DFT results

ordered IrSn<sub>0.5</sub>Ge<sub>0.5</sub>Se<sub>4</sub> (space group P-1) | rVV10 | energy of formation: -0.25 eV per atom
BS (space group R-3m) | r²SCAN+rVV10 | layer thickness between outermost nuclei: 3.37 Å | layer strain when freed: 0.0 % | layer spacing in the crystal: 6.81 Å | shortest contact between layers: 3.87 Å